First-principles data

Task: estimate the r²SCAN+rVV10 with HSE06 band edges result for a film of orthorhombic Cu₂SnTe₃(101) on cubic hafnium oxide (111) (remark: this method failed a lab check: a barrier's change between two metals on one substrate).
Answer: φ_Bn 1.67 eV and φ_Bp 3.76 eV